First-principles data

Task: estimate the r2SCANh result for Mg3MoN4 (Pmn2_1).
Answer: high-frequency dielectric constant ε_∞ 4.70, lowest optical phonon frequency at Γ 152 cm-1 and maximum phonon frequency ω_max at Γ (with NAC) 901 cm-1

Q: What does MACE-MPA-0 (machine-learned potential) give for InGaSe3 (P6_3/mmc)?
A: The C44 is 19.32 GPa and the Poisson's ratio (Voigt–Reuss–Hill average) is 0.411.